Ac2Cs2Se6U [#12] | r²SCAN+rVV10 | shortest U–Se distance 2.85 Å | shortest Ac–Se distance 3.10 Å | shortest Cs–Se distance 3.63 Å
CoGeLi4O6 [#5] | r²SCAN+U | shortest Co–O distance 1.84 Å | shortest Ge–O distance 1.88 Å | shortest Li–O distance 2.00 Å
Ca2MnSnCl8 [P2/m] | r²SCAN+U+rVV10 | shortest Mn–Cl distance 2.54 Å | shortest Ca–Cl distance 2.73 Å | shortest Sn–Cl distance 2.79 Å
FOSc [#62] | r²SCAN | shortest Sc–O distance 2.10 Å | shortest Sc–F distance 2.14 Å
AcBa5S6 [#12] | r²SCAN+rVV10 | shortest Ac–S distance 3.05 Å | shortest Ba–S distance 3.16 Å
Pd2Ta5 [#139] | r²SCAN | shortest Ta–Pd distance 2.71 Å | first-neighbor distance r(Ta–Ta) 2.85 Å
TlNiPdF5 [Imma] | r²SCAN+U | shortest Pd–F distance 1.97 Å | shortest Ni–F distance 2.00 Å | shortest Tl–F distance 2.80 Å
Ca4YZn5 [#123] | r²SCAN | shortest Y–Zn distance 3.06 Å | shortest Ca–Zn distance 3.15 Å
Cl6Mn2Na [#12] | r²SCAN+U | shortest Mn–Cl distance 2.38 Å | shortest Na–Cl distance 2.83 Å
Fe6PdRh5 [#71] | r²SCAN | shortest Fe–Rh distance 2.58 Å | shortest Fe–Pd distance 2.61 Å
K3NaO8S2 [#164] | r²SCAN | shortest S–O distance 1.46 Å | shortest Na–O distance 2.36 Å | shortest K–O distance 2.60 Å
MgCo4Si6 [I-42m] | r²SCAN | shortest Co–Si distance 2.20 Å | shortest Mg–Co distance 2.73 Å
C8H9BrOS [#2] | r²SCAN+rVV10 | shortest C–H distance 1.08 Å | first-neighbor distance r(C–C) 1.33 Å | shortest C–O distance 1.44 Å | shortest C–S distance 1.83 Å | shortest C–Br distance 1.98 Å
BaSr3Ir [Cmcm] | r²SCAN+rVV10 | shortest Ba–Ir distance 2.83 Å | shortest Sr–Ir distance 2.91 Å
Br2Cs2F2Yb [#139] | r²SCAN+rVV10 | shortest Yb–F distance 2.39 Å | shortest Yb–Br distance 2.89 Å | shortest Cs–F distance 3.21 Å
O4SnZn2 [#65] | r²SCAN | shortest Zn–O distance 1.90 Å | shortest Sn–O distance 2.00 Å
Zn2InGa2 [P4/mbm] | r²SCAN | first-neighbor distance r(Zn–Zn) 2.66 Å | shortest Zn–Ga distance 2.70 Å | first-neighbor distance r(In–In) 3.06 Å
SrCaMgSbAs [Cmc21] | r²SCAN+rVV10 | shortest Mg–As distance 2.65 Å | shortest Mg–Sb distance 2.91 Å | shortest Ca–As distance 2.99 Å | shortest Sr–As distance 3.07 Å
Rb2Se4W [#62] | r²SCAN+rVV10 | shortest W–Se distance 2.31 Å | shortest Rb–Se distance 3.38 Å
NiPd3Sb12 [#148] | r²SCAN+rVV10 | shortest Ni–Sb distance 2.58 Å | shortest Pd–Sb distance 2.67 Å
Cl8H2MnPb [#12] | r²SCAN+U+rVV10 | shortest H–Cl distance 1.36 Å | shortest Mn–Cl distance 2.27 Å | shortest Pb–Cl distance 2.86 Å
PuAm2O6 [P-3m1] | r²SCAN | shortest Pu–O distance 2.26 Å | shortest Am–O distance 2.33 Å
Mn3NbV2 [#123] | r²SCAN | shortest V–Mn distance 2.54 Å | shortest Nb–Mn distance 2.82 Å
Al2Hf3Nb [#164] | r²SCAN | shortest Hf–Al distance 2.78 Å | shortest Hf–Nb distance 2.87 Å